We ran r2SCAN on Ni3Mg2Si Laves phase and found that its colour CIELAB (L*) is 80, its colour CIELAB (a*) is 3, its colour CIELAB (b*) is 6 and its colour CIELAB (C*) is 7.
We ran r2SCAN on Pd5CoAs (space group P4/mmm, no. 123) and found that its electrons per atom (filled shells, Co 3d) is 7.4, its band centre from the Fermi level (filled shells, Co 3d) is -3.03 eV, its electrons per atom (filled shells, Pd 4d) is 9.3, its band centre from the Fermi level (filled shells, Pd 4d) is -2.94 eV, its electrons per atom (filled shells, As 4s) is 1.6 and its band centre from the Fermi level (filled shells, As 4s) is -12.25 eV.
We ran PBEsol on MoTiSiC3 (space group P3m1) and found that its volume is 11.9 Å³ per atom.
We ran r2SCAN on MnCaBaS3 (space group Pnma, no. 62) and found that its magnetic moment is 0.00 μB per atom.
We ran r2SCAN on BaRh2Al9 (space group P6/mmm) and found that its volume is 19.1 Å³ per atom.
When InSc2Na3S6 (space group C2/m, no. 12) is calculated with r2SCAN shifted to the HSE06 gap, the refractive index at long wavelengths is 2.34, the electronic permittivity is 5.49, the refractive index at 589 nm is 2.49, the birefringence at long wavelengths is 0.163, the birefringence at 589 nm is 0.227 and the Abbe number is 11.
We ran r2SCAN+rVV10 on 1T-TaSe2 (space group P-3m1) and found that its bulk modulus is 42 GPa. When TaSe2 (phase not stated) is measured, the bulk modulus is 44 GPa.
When TiAg2BaF8 (space group P2/m, no. 10) is calculated with r2SCAN, the elastic constant (C11) is 74.6 GPa, the elastic constant (C12) is 35.3 GPa, the elastic constant (C13) is 28.8 GPa, the elastic constant (C22) is 110 GPa, the elastic constant (C23) is 31.5 GPa and the elastic constant (C33) is 55.1 GPa.
When GaZnAsS (space group Pmn2_1, no. 31) (light: 450, lifetime: 1, gap: HSE06, bands: semilocal) is calculated with HSE06, with r2SCAN's spin-orbit correction, the calculated band gap in the cell is 1.98 eV.
We ran vdW-DF-cx on pyrope garnet Al2Mg3Si3O12 and found that its bulk modulus is 165 GPa. When it is measured, the bulk modulus is 173 GPa (pyrope garnet, adiabatic).
We ran MACE-MPA-0 (machine-learned potential) on Ir2MnV (space group P4/mmm, no. 123) and found that its bulk modulus is 238 GPa.
When YAgSnSe3 (space group Cmcm) is calculated with r2SCAN, the energy above hull is 91 meV/atom, the cohesive energy is 3.99 eV/atom, the density is 6.13 g/cm³ and the formation energy with spin-orbit coupling is -1.011 eV/atom.
We ran PET-OMAD-S (machine-learned potential) on Sn6GeSi3 (space group R3m, no. 160) and found that its lowest optical phonon at the zone centre (negative if imaginary) is 16.24 cm⁻¹.
We ran r2SCAN+U on MnSnGeO6 (space group P42nm) (at 300 K) and found that its lattice thermal conductivity is 23 W/(m K), its isotopically pure lattice thermal conductivity is 24 W/(m K), its lattice thermal conductivity in 100 nm grains is 12 W/(m K), its lattice thermal diffusivity is 8.0 mm²/s, its isochoric heat capacity is 2.88 MJ/(m³ K) and its heat capacity weighted anharmonic linewidth percent of frequency is 0.88.
We ran HSE06 on Cs2AuBi (space group Cmcm) and found that its longest distance from Bi to its first shell of neighbours is 2.747 Å.
We ran r2SCAN+U on K2Mn3(SO4)3(OH)2·2H2O (space group Cmc21) and found that its effective density of valence states at 300 K is 8.9e+20 per cm³, its distance to the next valence band of its spin is 0.00 eV and its distance to the valence top of the other spin is 0.05 eV.
When molybdenum tetrachloride (MoCl4) (space group P-31m, no. 162) is calculated with HSE06, the calculated least direct gap is 1.49 eV.
When crystalline Mo3NbN4 on amorphous Al2O3 with 4.5 O/nm² between them is calculated with r2SCAN (remark: a learned potential made the glass), the work function of the parted electrode is 5.535 eV.
We ran r2SCAN+rVV10 on Fd-3m Y2Ti2O7(110) on Cc Cu2GeS3(010) and found that its work of separation is 0.892 J/m², its shortest distance across is 1.79 Å and its interface dipole is -1.06 eV.
When the (11-20) Zn2RbCsP2 surface (space group P-3m1, no. 164) (6.1 Å thick film) is calculated with r2SCAN+D3(BJ)-ATM, the surface ionization energy is 3.53 eV.
When I vacancy in PbIBr (space group Pnma) (in the growth that favours it most) is calculated with r2SCAN+rVV10 with HSE06 band edges (remark: further charges may be stable), the formation energy with Fermi level at valence band top (charge +1) is -1.17 eV, the formation energy with Fermi level at valence band top (charge 0) is 1.23 eV and the formation energy with Fermi level at valence band top (charge -1) is 3.74 eV.
When CuIn2PSe2 (space group I-4m2) is calculated with vdW-DF2, the volume is 28.9 Å³ per atom.
When ScCoCsF6 (space group C2/m, no. 12) is calculated with r2SCAN+U, the nearest neighbours (Co–F) is 1.99 Å, the nearest neighbours (Sc–F) is 2.00 Å and the nearest neighbours (Cs–F) is 3.06 Å.
We ran r2SCAN on NbMo2 (space group P-3m1) and found that its volume is 16.3 Å³ per atom.
We ran r2SCAN+rVV10, without spin-orbit coupling, over all directions on CdClF (space group R-3m, no. 166) and found that its electron effective mass is 0.41 electron masses.
When ScBiSe2 (space group R-3m, no. 166) is calculated with r2SCAN+rVV10, the shear modulus is 18 GPa and the Young's modulus is 49 GPa.
We ran HSE06 on Al4Cu2NiRh (space group Immm, no. 71) (remark: doubtful: it includes the strain energy of another functional's geometry) and found that its formation energy is -0.64 eV per atom.
We ran r2SCAN on the dilute limit of Ta doping in Rh2ThGe2 (space group I4/mmm, no. 139) (remark: it replaces Rh) and found that its heat of solution at saturation is 0.87 eV and its change of volume is 6.5 Å³ per solute atom.
We ran PBEsol on Ru3CN2 (space group Amm2) and found that its lowest optical phonon at the zone centre (negative if imaginary) is -141.6 cm⁻¹.
We ran r2SCAN+U on AmV2(P2O7)2 (space group P-1) and found that its calculated band gap with spin-orbit coupling is 0.00 eV.
When CrRb3O8 (space group I-42m, no. 121) (lattice parameters set to K3CrO8 values) is calculated with RS-DDH, the largest spin moment on one atom is 1.379 μB.
We ran r2SCAN+rVV10 on SrSn3Sb4 (space group Pnma) and found that its absorption of a small sphere in water (400 to 700 nm) is 7.3 μm²/μm³ and its absorption of a small sphere in water (700 to 1350 nm) is 1.7 μm²/μm³.